Computed values

With r²SCAN with HSE06 band edges, we obtain for amorphous Al2O3 covered by crystalline Al3Ta, interfacial oxygen 2 nm⁻² (remark: a learned potential made the glass; doubtful) a Schottky barrier to the valence band of 4.69 eV.
With r²SCAN with HSE06 band edges, we obtain for amorphous Al2O3 covered by Sb3Al (remark: a learned potential made the glass; doubtful) a Schottky barrier to the valence band of 4.065 eV.
Calculations on amorphous HfO2 covered by Nb3Al with r²SCAN with HSE06 band edges (remark: a learned potential made the glass; doubtful) yield a Schottky barrier to the valence band of 4.171 eV.
Calculations on crystalline Zr3WN4 on amorphous ZrO2 with 2 O/nm² between them with r²SCAN with HSE06 band edges (remark: a learned potential made the glass; doubtful) yield a Schottky barrier to the valence band of 4.021 eV.
Calculations on amorphous Al2O3 covered by OsTa with r²SCAN with HSE06 band edges (remark: a learned potential made the glass; doubtful) yield a Schottky barrier to the valence band of 4.37 eV.
With r²SCAN with HSE06 band edges, we obtain for amorphous ZrO2 covered by CoPt (remark: a learned potential made the glass; doubtful) a Schottky barrier to the valence band of 3.101 eV.
With r²SCAN with HSE06 band edges, we obtain for amorphous ZrO2 covered by crystalline TaTiN2, interfacial oxygen 4.5 nm⁻² (remark: a learned potential made the glass; doubtful) a Schottky barrier to the valence band of 3.579 eV.
With r²SCAN with HSE06 band edges, we obtain for crystalline Mo3TaN4 on amorphous HfO2 (remark: a learned potential made the glass; doubtful) a Schottky barrier to the valence band of 4.114 eV.
Calculations on hexagonal NbN(10-10)/PbSe(100) with r²SCAN+rVV10 with HSE06 band edges (remark: this method failed a lab check: a barrier's change between two metals on one substrate) yield a Schottky barrier to the valence band of -0.173 eV.
Calculations on amorphous Al2O3 covered by Ru3Zn with r²SCAN with HSE06 band edges (remark: a learned potential made the glass; doubtful) yield a Schottky barrier to the valence band of 4.023 eV.
With r²SCAN with HSE06 band edges, we obtain for amorphous HfO2 covered by crystalline PtRe, interfacial oxygen 7 nm⁻² (remark: a learned potential made the glass; doubtful) a Schottky barrier to the valence band of 2.002 eV.
With r²SCAN with HSE06 band edges, we obtain for amorphous ZrO2 covered by largely disordered Pb3Be, interfacial oxygen 7 nm⁻² (remark: a learned potential made the glass; doubtful) a Schottky barrier to the valence band of 3.386 eV.
Calculations on amorphous ZrO2 covered by Pt3Ru with r²SCAN with HSE06 band edges (remark: a learned potential made the glass; doubtful) yield a Schottky barrier to the valence band of 3.001 eV.
Calculations on an amorphous Mg0.8La0.2O1.1/4H-SiC gate stack with r²SCAN with hybrid band edges (remark: a learned potential made the glass) yield a hole injection barrier of 2.173 eV.
Calculations on crystalline Ta3AlN4 on amorphous ZrO2 with 4.5 O/nm² between them with r²SCAN with HSE06 band edges (remark: a learned potential made the glass; doubtful) yield a Schottky barrier to the valence band of 3.847 eV.
Calculations on amorphous HfSiO4 covered by crystalline Nb3TiN4, interfacial oxygen 7 nm⁻² with r²SCAN with HSE06 band edges (remark: a learned potential made the glass; doubtful) yield a Schottky barrier to the valence band of 2.676 eV.